Simulation summary

Mg₁₄CoAlO₁₆ (P4/mmm); r2SCAN+U; unit cell volume: 296.6 Å³; number of formula units Z: 1
Cd₄HgSe₂Te₃ (Imm2); AM05; unit cell volume (20 atoms): 655.5 Å³